{"formula": "TeBr", "sg": "C2/m", "case": "scheme: MBD, parts: chains", "xc": "HSE06+MBD (on r²SCAN+rVV10's structures)", "interchain binding energy (HSE06+MBD) [meV/Å]": 131}